Computed values

PET-OMat, harmonic, on a structure that the potential relaxed and DFT didn't gives orthorhombic VRu₂B [Cmce] an edge ratio ν_high/ν_low of the lowest-lying vibrational band gap predicted by an ML potential (1 for a gapless spectrum) of 1.48, a zero-point energy from a machine-learned potential of 51.5 meV/atom and a vibrational contribution to the entropy at T = 298 K (ML potential) of 93.2 J/(mol K).
PET-OMat, harmonic, on a structure that the potential relaxed and DFT didn't predicts that monoclinic RuNbO₅ [P2₁/c] has an edge ratio ν_high/ν_low of the lowest-lying vibrational band gap predicted by an ML potential (1 for a gapless spectrum) of 1, a zero-point energy from a machine-learned potential of 68.1 meV/atom and a vibrational contribution to the entropy at T = 298 K (ML potential) of 126.7 J/(mol K).
PET-OMat, harmonic, on a structure that the potential relaxed and DFT didn't gives FeCoAu2 [P4mm] an edge ratio ν_high/ν_low of the lowest-lying vibrational band gap predicted by an ML potential (1 for a gapless spectrum) of 1, a zero-point energy from a machine-learned potential of 26.1 meV/atom and a vibrational contribution to the entropy at T = 298 K (ML potential) of 160.4 J/(mol K).
a learned potential, harmonic, on a structure that the potential relaxed and DFT didn't gives triclinic W₃Se₅S₅ [P1] an edge ratio ν_high/ν_low of the lowest-lying vibrational band gap predicted by an ML potential (1 for a gapless spectrum) of 1.17, a zero-point energy from a machine-learned potential of 42.8 meV/atom and a vibrational contribution to the entropy at T = 298 K (ML potential) of 384 J/(mol K).
a learned potential, harmonic, on a structure that the potential relaxed and DFT didn't predicts that monoclinic Na₈GdGa₆Ge₅O₂₄(CH₄)(BH₄) [P2] has an edge ratio ν_high/ν_low of the lowest-lying vibrational band gap predicted by an ML potential (1 for a gapless spectrum) of 1.12, a zero-point energy from a machine-learned potential of 97.5 meV/atom and a vibrational contribution to the entropy at T = 298 K (ML potential) of 1118 J/(mol K).
PET-MAD, harmonic, on a structure that the potential relaxed and DFT didn't gives monoclinic La₃GaP₄ [P2₁/m] an edge ratio ν_high/ν_low of the lowest-lying vibrational band gap predicted by an ML potential (1 for a gapless spectrum) of 1.03, a zero-point energy from a machine-learned potential of 31.6 meV/atom and a vibrational contribution to the entropy at T = 298 K (ML potential) of 272.0 J/(mol K).
a learned potential, harmonic, on a structure that the potential relaxed and DFT didn't gives rhombohedral WB₆O₁₂ [R-3] an edge ratio ν_high/ν_low of the lowest-lying vibrational band gap predicted by an ML potential (1 for a gapless spectrum) of 1.15, a zero-point energy from a machine-learned potential of 120.0 meV/atom and a vibrational contribution to the entropy at T = 298 K (ML potential) of 253 J/(mol K).
a learned potential, harmonic, on a structure that the potential relaxed and DFT didn't gives trigonal Ba₁₀(O₂)(PO₄)₆ [P-3] an edge ratio ν_high/ν_low of the lowest-lying vibrational band gap predicted by an ML potential (1 for a gapless spectrum) of 1.42, a zero-point energy from a machine-learned potential of 75.2 meV/atom and a vibrational contribution to the entropy at T = 298 K (ML potential) of 979 J/(mol K).